Simulation summary

| Formula | Space group | System | Theory | Remark | Result |
|---|---|---|---|---|---|
| c-Si | - | sulfur substitutional paired with a zinc substitutional | DFT-HSE06 | - | association energy (EF at the VBM, isolated defects minus complex) 1.73 eV; association energy (EF at midgap, isolated defects minus complex) 2.55 eV; association energy (EF at the CBM, isolated defects minus complex) 1.79 eV; association energy (neutral defects, isolated defects minus complex) 3.14 eV |
| bixbyite In2O3 | Ia-3 | C on O's site next to C on O's site | PBE0 | a level of C_O–C_O may be missing | association energy (C_{O}^{2+} + C_{O}^{2+} ⇌ (C_{O}–C_{O})^{4+}, isolated defects minus complex) 3.09 eV |